Q: What does r2SCAN give for CsNa2Ge17 [Fd-3m]?
A: The R(450 nm) is 48 %, the R(550 nm) is 41 %, the R(633 nm) is 32 % and the R(650 nm) is 30 %.

Task: estimate the r2SCAN result for MgHfAu2 [Fm-3m].
Answer: R(450 nm) 31 %, R(550 nm) 41 %, R(633 nm) 56 % and R(650 nm) 59 %

Q: What does r2SCAN give for SmIr2Si2 [P4/nmm]?
A: The R(450 nm) is 43 %, the R(550 nm) is 49 %, the R(633 nm) is 53 % and the R(650 nm) is 54 %.

Q: What does r2SCAN give for Pd5Sb2Te2 [C2/m]?
A: The R(450 nm) is 57 %, the R(550 nm) is 61 %, the R(633 nm) is 65 % and the R(650 nm) is 66 %.

Q: What does r²SCAN+rVV10 give for TaMoSe2S2 [P-6m2]?
A: The R(450 nm) is 39 %, the R(550 nm) is 36 %, the R(633 nm) is 33 % and the R(650 nm) is 33 %.

Q: What does r²SCAN+rVV10 give for CdIn4Sb4S [R3m]?
A: The R(450 nm) is 36 %, the R(550 nm) is 40 %, the R(633 nm) is 42 % and the R(650 nm) is 41 %.

Q: What does r²SCAN+rVV10 give for NbW2MoS8 [Pmm2]?
A: The R(450 nm) is 41 %, the R(550 nm) is 35 %, the R(633 nm) is 33 % and the R(650 nm) is 32 %.

Q: What does r2SCAN give for Ca2Rh2In [C2/c]?
A: The R(450 nm) is 53 %, the R(550 nm) is 53 %, the R(633 nm) is 53 % and the R(650 nm) is 53 %.

Q: What does r2SCAN give for La4RhPt2 [C2/m]?
A: The R(450 nm) is 44 %, the R(550 nm) is 46 %, the R(633 nm) is 47 % and the R(650 nm) is 48 %.

Q: What does r²SCAN+rVV10 give for Ba2Ag3BiSb4 [P-4m2]?
A: The R(450 nm) is 50 %, the R(550 nm) is 52 %, the R(633 nm) is 49 % and the R(650 nm) is 48 %.

Q: What does r2SCAN give for Sc3AuZn2 [P-3m1]?
A: The R(450 nm) is 41 %, the R(550 nm) is 44 %, the R(633 nm) is 47 % and the R(650 nm) is 48 %.

Task: estimate the r2SCAN result for Ca2Ag2Sn [C2/c].
Answer: R(450 nm) 59 %, R(550 nm) 61 %, R(633 nm) 61 % and R(650 nm) 61 %

Task: estimate the r2SCAN result for Ir2PdZn4 [I4/mmm].
Answer: R(450 nm) 46 %, R(550 nm) 54 %, R(633 nm) 56 % and R(650 nm) 56 %

Task: estimate the r2SCAN result for BaNi12P6 [R-3m].
Answer: R(450 nm) 43 %, R(550 nm) 43 %, R(633 nm) 44 % and R(650 nm) 46 %

Task: estimate the r2SCAN result for MgIn12Sn3 [P4/mmm].
Answer: R(450 nm) 88 %, R(550 nm) 89 %, R(633 nm) 88 % and R(650 nm) 88 %

Q: What does r2SCAN give for V4Cr3Ni [Pmmm]?
A: The R(450 nm) is 59 %, the R(550 nm) is 54 %, the R(633 nm) is 52 % and the R(650 nm) is 51 %.

Task: estimate the r2SCAN result for MgPd3B [P4/mbm].
Answer: R(450 nm) 51 %, R(550 nm) 56 %, R(633 nm) 60 % and R(650 nm) 61 %

Task: estimate the r2SCAN result for Ti5RhPt2 [P-4m2].
Answer: R(450 nm) 53 %, R(550 nm) 55 %, R(633 nm) 57 % and R(650 nm) 56 %

Task: estimate the r2SCAN result for BaMgZn [P21/c].
Answer: R(450 nm) 58 %, R(550 nm) 59 %, R(633 nm) 65 % and R(650 nm) 66 %

Task: estimate the r²SCAN+rVV10 result for Y6Se3S2 [R-3m].
Answer: R(450 nm) 24 %, R(550 nm) 53 %, R(633 nm) 66 % and R(650 nm) 66 %

Task: estimate the r2SCAN result for Fe6GaGe [P-6m2].
Answer: R(450 nm) 55 %, R(550 nm) 56 %, R(633 nm) 57 % and R(650 nm) 57 %

Q: What does r2SCAN give for SrIr2In3 [Cmcm]?
A: The R(450 nm) is 40 %, the R(550 nm) is 43 %, the R(633 nm) is 51 % and the R(650 nm) is 52 %.

Q: What does r2SCAN give for LaAu3Bi [Cmcm]?
A: The R(450 nm) is 50 %, the R(550 nm) is 59 %, the R(633 nm) is 59 % and the R(650 nm) is 60 %.

Q: What does r2SCAN give for SrCo2Sb2 [I4/mmm]?
A: The R(450 nm) is 34 %, the R(550 nm) is 43 %, the R(633 nm) is 46 % and the R(650 nm) is 48 %.

Q: What does r2SCAN give for YNi2GeP [I4mm]?
A: The R(450 nm) is 39 %, the R(550 nm) is 45 %, the R(633 nm) is 45 % and the R(650 nm) is 46 %.

Task: estimate the r2SCAN result for La2CoB10 [Pbam].
Answer: R(450 nm) 37 %, R(550 nm) 38 %, R(633 nm) 38 % and R(650 nm) 39 %

Q: What does r2SCAN give for RhPdGa2 [P4/mmm]?
A: The R(450 nm) is 43 %, the R(550 nm) is 46 %, the R(633 nm) is 52 % and the R(650 nm) is 53 %.

Task: estimate the r2SCAN result for ScCu [Pnma].
Answer: R(450 nm) 48 %, R(550 nm) 48 %, R(633 nm) 51 % and R(650 nm) 52 %

Q: What does r2SCAN give for Nb5W5Mo2 [C2/m]?
A: The R(450 nm) is 56 %, the R(550 nm) is 56 %, the R(633 nm) is 59 % and the R(650 nm) is 60 %.

Task: estimate the r2SCAN result for Pt6Cu2B [Fm-3m].
Answer: R(450 nm) 57 %, R(550 nm) 62 %, R(633 nm) 70 % and R(650 nm) 69 %

Q: What does r2SCAN give for Cu2AuAl2 [C2/m]?
A: The R(450 nm) is 62 %, the R(550 nm) is 63 %, the R(633 nm) is 66 % and the R(650 nm) is 66 %.

Task: estimate the r2SCAN result for CaLa4Al5 [P4/mmm].
Answer: R(450 nm) 67 %, R(550 nm) 60 %, R(633 nm) 60 % and R(650 nm) 60 %